Compound	Space group	Theory	Remark	Formation energy per atom [eV/atom]
Ca₃ScAu₄ intermetallic	P4/mmm, tetragonal	r2SCAN-L	doubtful: it includes the strain energy of another functional's geometry	-0.8